Calculated properties

Within r2SCAN, VRuNiSi3 (Pmm2) is found to have a cell volume (6 atoms) of 84.97 Å³.
Within r2SCAN, Li2Ti4N5 (P-3m1) is found to have a cell volume (11 atoms) of 100.3 Å³ and a volume per atom of 9.120 Å³.
Within rev-vdW-DF2, Re3Ge (Pm-3n) is found to have a cell volume of 119.1 Å³ and a number of atoms in the cell of 8.
In2Sb (P63/mmc) was studied in HISS+SOC, where its cell volume equals 160.3 Å³ and its number of formula units Z equals 2.
In2Ga2AsBi3 (R3m) was studied in PBE, where its cell volume (hexagonal axes, Z = 3) equals 820.1 Å³ and its volume per atom equals 34.17 Å³.
BaSrRu2Te2O12 (C2) was studied in PBEsol, where its cell volume equals 529.1 Å³ and its number of formula units Z equals 2.
BiVF6 (R-3) was studied in HSE06 (remark: doubtful: two programs disagree under PBEsol), where its cell volume (hexagonal axes, 24 atoms) equals 414.5 Å³.
SnSiO4 (P2) was studied in PBE, where its cell volume equals 285.4 Å³ and its number of formula units Z equals 3.
Zr3Zn4In2 (C2/m) was studied in r2SCAN, where its cell volume equals 335.8 Å³ and its number of formula units Z equals 2.
Pt2Au (I4/mmm) was studied in LDA, where its cell volume (6 atoms) equals 92.02 Å³.
CsCl-type InTe was studied in r2SCAN, where its cell volume (Z = 1) equals 57.39 Å³ and its volume per atom equals 28.70 Å³.
Within r2SCAN+U, NaCaMnO4 (Cmcm) is found to have a cell volume of 380.5 Å³ and a number of formula units Z of 4.